Calculated properties

According to r2SCAN+rVV10, CaIn2Te4 in I422 has a shear elastic modulus of 11.0 GPa, an E-modulus of 29.3 GPa, a Poisson's ratio σ of 0.33, a crystal density of 5.49 g/cc, a bulk modulus −V(∂P/∂V) of 28.6 GPa and an elastic anisotropy (universal index) of 7.7.

At the r2SCAN+rVV10 level, CsAgZrTe3 in P21/m shows an incompressibility of 26 GPa.

At the r2SCAN+rVV10 level, Cs5RbCl6 in C2/m shows an E_hull of 36 meV atom⁻¹, a cohesive energy of the solid of 3.34 eV/atom and a crystal density of 3.30 g/cc.

According to r2SCAN, CsBa2Cr2H11 in I4/mmm has a Ba quadrupolar coupling constant CQ (absolute value) of 3.65 MHz, a highest Ba NQR frequency of 1.83 MHz, a principal component of the electric field gradient at the chromium site of 2.38 ×10²¹ V/m², an EFG asymmetry (Cr) of 0.00, a Cr quadrupolar coupling constant CQ (absolute value) of 8.64 MHz and a highest Cr NQR frequency of 4.32 MHz.

According to r2SCAN+rVV10, the 121Sb nuclear gamma resonance (NGR) spectrum of FrSnSb in P63mc has a chemical isomer shift of antimony with respect to InSb of -0.39 mm/s, a nuclear quadrupole coupling constant of antimony of 6.31 mm/s, a principal component of the electric field gradient at the antimony site of -14.4 ×10²¹ V/m² and an EFG asymmetry (Sb) of 0.00.

According to r2SCAN + SOC, p-type conduction in C8H10K2N2Zn in C2/c has a thermoelectric power at 600 K and a carrier density of 1e+18 cm⁻³ of 710 μV/K, a thermoelectric power at 600 K and a carrier density of 1e+19 cm⁻³ of 511 μV/K, a thermoelectric power at 600 K and a carrier density of 1e+20 cm⁻³ of 312 μV/K and a thermoelectric power at 600 K and a carrier density of 1e+21 cm⁻³ of 104 μV/K.

According to r2SCAN, AgMnSe2 in P-3m1 has a PDOS(EF) of silver 4d orbitals per eV per atom of Ag of 0.11, a PDOS(EF) of manganese 3d orbitals per eV per atom of Mn of 0.26 and a PDOS(EF) of selenium 4p orbitals per eV per atom of Se of 0.46.

At the PBEsol level, BSi2As in I-42d (+1.5% biaxial strain in the (001) plane, other dimensions held) shows a strain-induced change in total energy of 5.582 meV atom⁻¹ and a direction-averaged in-plane stress σip (positive for tension) of 3.768 GPa.